r2SCAN + spin-orbit coupling gives conduction electrons in ScMgYS₄ in Imma, #74 a peak relaxation-time-normalized power factor at 300 K with S at least 100 μV K⁻¹ in absolute value of 2.9 ×10¹⁰ W/(m K² s) and a peak relaxation-time-normalized power factor at 600 K with S at least 100 μV K⁻¹ in absolute value of 22 ×10¹⁰ W/(m K² s).
DFT-r2SCAN predicts that Nb₃AsN in Cmcm, #63 has an unscreened plasma energy of the conduction electrons of 3.76 eV, a minimum unscreened plasma energy over polarizations of 3.13 eV, a ħω of the lowest plasmon of 20.79 eV, a localised surface plasmon Q factor (−ε_1/ε_2) for 633 nm light of 0.12, a solar absorptance at zero transmittance of 37 % and a fraction of daylight transmitted by a 10-nm-thick film of 20 %.